Calculated properties

NbPtAl (Pnma, no. 62) by r2SCAN => mass per unit volume 10.97 g/cm³, energy relative to competing phases 55 meV/atom, cohesive energy Ec 5.99 eV/atom, DOS(EF) 0.28 per eV per atom